Calculated properties

According to r²SCAN, ScZrPd2Sn2 in R3m, rhombohedral has a formation energy from the elements of -0.86 eV atom⁻¹.
According to r2SCAN+rVV10, BiTeH in P-1, triclinic has a formation energy from the elements of -0.05 eV atom⁻¹.